First-principles data

Ir₂V (space group Cmcm)
functional: DFT (LDA)
density of states within about 0.2 eV of the Fermi level: 0.965 states/eV per atom

GaCuTe₂ (space group Pm), (001) plane strained biaxially by +1.6%
functional: rev-vdW-DF2
density of states within about 0.2 eV of the Fermi level: 0.066 states/eV per atom
energy relative to the unstrained cell: 2.640 meV/atom
mean in-plane stress, positive in tension: 1.031 GPa

Fe3PdO (space group Pm-3m), on the lattice of Fe3PdN
functional: DFT (PBEsol)
density of states within about 0.2 eV of the Fermi level: 0.818 states/eV per atom
spin polarisation near the Fermi level: -83.41 %
largest spin moment on one atom: 2.391 μB

Cu3Au-type Pt₃Cr, (001) plane strained biaxially by -0.75%
functional: LAK
density of states within about 0.2 eV of the Fermi level: 1.305 states/eV per atom
spin polarisation near the Fermi level: 49.42 %
largest spin moment on one atom: 3.254 μB
energy relative to the unstrained cell: 1.374 meV/atom
mean in-plane stress, positive in tension: -2.034 GPa
measured: unstrained Pt3Cr (Pm-3m): ordered moment = 2.22 μB (for Cr, 300 K, ordered alloy)

PdCo₃Mn (space group Imm2)
functional: hybrid DFT (HSE06)
remark: doubtful: the result may owe much to the strain of another method's geometry
density of states within about 0.2 eV of the Fermi level: 0.285 states/eV per atom
spin polarisation near the Fermi level: -30.04 %
largest spin moment on one atom: 3.737 μB

CuRu₂Hf (space group P4/mmm), at 4 GPa
functional: DFT (LDA)
density of states within about 0.2 eV of the Fermi level: 1.083 states/eV per atom
mean Fermi velocity: 3.480 10⁵ m/s

Ti₂ZrLuP₂ (space group I4mm)
functional: OFR2
density of states within about 0.2 eV of the Fermi level: 0.704 states/eV per atom

Cu3Ag3In2 (space group R-3m), +1.5% biaxial strain in the (10-10) plane
functional: DFT (PBEsol)
remark: doubtful: the k-mesh, or the interpolation on it, may be too coarse
density of states within about 0.2 eV of the Fermi level: 0.296 states/eV per atom

1T-ZrTe₂
functional: r²SCAN+rVV10
density of states within about 0.2 eV of the Fermi level: 0.232 states/eV per atom
mean Fermi velocity: 3.961 10⁵ m/s

Nb₃B₄ (space group Immm)
functional: DFT (PBEsol)
density of states within about 0.2 eV of the Fermi level: 0.288 states/eV per atom

Ta4N3 (space group I4/mmm)
functional: WC
density of states within about 0.2 eV of the Fermi level: 0.311 states/eV per atom

Mo₂W (space group P4/mmm), lattice fixed to that of TaMo₂
functional: MS2
density of states within about 0.2 eV of the Fermi level: 0.514 states/eV per atom

Ru₂Ti₃ (space group P4/mmm)
functional: HSEsol
density of states within about 0.2 eV of the Fermi level: 0.390 states/eV per atom

NiAs-type ScTe, -2% [11̄00] uniaxial strain
functional: DFT (LDA)
density of states within about 0.2 eV of the Fermi level: 0.785 states/eV per atom
mean Fermi velocity: 3.245 10⁵ m/s
uniaxial stress, positive in tension: -1.447 GPa

Pt₃Ti₅ (space group P4/mmm)
functional: DFT (r2SCAN)
density of states within about 0.2 eV of the Fermi level: 0.909 states/eV per atom

NiRuMo₂ (space group Pmm2)
functional: hybrid DFT (HSE06)
density of states within about 0.2 eV of the Fermi level: 0.723 states/eV per atom
mean Fermi velocity: 4.304 10⁵ m/s
energy relative to the P4/mmm structure: 91.79 meV/atom